Simulation summary

Calculations on Cs₂BrCl (No. 65) with PBE yield a cell volume of 3352 Å³ and a number of formula units Z of 10.

Calculations on ordered TaAs₀.₅P₀.₅ (No. 7) with PBE yield a cell volume of 134.0 Å³, a number of atoms in the cell of 8 and a volume per atom of 16.76 Å³.

Calculations on Na₃VO₄ (trisodium vanadate) (No. 215) with r²SCAN yield a cell volume of 116.8 Å³ and a number of atoms in the cell of 8.

With vdW-DF3-opt2, we obtain for NaCa₂AlS₄ (No. 121) a cell volume of 399.3 Å³ and a number of atoms in the cell of 16.

Calculations on Y8Bi7Te9 (P-4m2) with r²SCAN yield a cell volume of 717.8 Å³, a number of formula units Z of 1 and a volume per atom of 29.91 Å³.

Calculations on Na₄Mn₅O₁₀ (No. 12) with r²SCAN+U+rVV10 yield a cell volume (Z = 2) of 412.3 Å³.

Calculations on Rh₅Pd (No. 123) with PBEsol yield a cell volume (Z = 1) of 82.08 Å³ and a volume per atom of 13.68 Å³.

Calculations on Sc3SnN2 (P63/mmc) with r²SCAN yield a cell volume (Z = 2) of 179.9 Å³.

With r²SCAN, we obtain for LaSc₅Al₄ (No. 123) a cell volume of 215.3 Å³ and a number of atoms in the cell of 10.

With LDA, we obtain for HfSn3Se8 (P-3m1) a cell volume (12 atoms) of 296.0 Å³.

Calculations on YCoWO₆ (No. 33) with r²SCAN yield a cell volume (Z = 4) of 396.0 Å³.

Calculations on ZrCuGeAs (No. 129) with PBEsol yield a cell volume (Z = 2) of 129.8 Å³.

Calculations on Si₈C₇Ge (No. 6) with PET-OMAD-S (machine-learned potential) yield a cell volume of 182.1 Å³, a number of atoms in the cell of 16 and a volume per atom of 11.38 Å³.

Calculations on NaMgNdHg (No. 216) with PET-OMat-S (machine-learned potential) (remark: not the ground state) yield a cell volume of 426.7 Å³, a number of formula units Z of 4 and a volume per atom of 26.67 Å³.

With PBE, we obtain for Dy3V2B2C3 (I4/mmm) a cell volume of 279.8 Å³ and a number of atoms in the cell of 20.

With HSE06, we obtain for ordered Sn₀.₆Si₀.₄ (No. 44) a cell volume of 569.9 Å³ and a number of atoms in the cell of 20.

With PBE, we obtain for IrNi₃Ge₂Si₂ (No. 6) a cell volume (8 atoms) of 109.6 Å³.

Calculations on dolomite-type BaB₂TiO₆ with PBEsol yield a cell volume (hexagonal axes, Z = 3) of 356.9 Å³.

With PBEsol, we obtain for ordered Ga₀.₅Al₀.₅P₀.₅Sb₀.₅ (No. 24) a cell volume of 388.4 Å³ and a number of atoms in the cell of 16.

With PBE, we obtain for Ge₄C (No. 119) a cell volume (20 atoms) of 372.3 Å³.

Calculations on AgZnPO4 (I-4) with PBEsol+U yield a cell volume of 189.6 Å³ and a number of formula units Z of 2.

With PBE, we obtain for TiN (titanium mononitride) a cell volume (Z = 4) of 76.60 Å³.

With revPBE, we obtain for rock-salt lead(II) selenide (No. 225) a cell volume (Z = 4) of 245.8 Å³ and a volume per atom of 30.72 Å³.

With HSE06+D3(BJ), we obtain for ordered In₀.₇₅Ga₀.₂₅Se₀.₅S₀.₅ (No. 8) a cell volume (16 atoms) of 368.8 Å³ and a volume per atom of 23.05 Å³.